First-principles data

a Ge2 Ni1 Zr2(001) slab in C2/m (ISPIN = 1) was studied in DFT (r2SCAN), where its work function equals 4.59 eV.
The (010) face of güggenite (MgCu2O3) (slab thickness = 9.3 Å) was studied in DFT (PBEsol), where its work function equals 5.49 eV.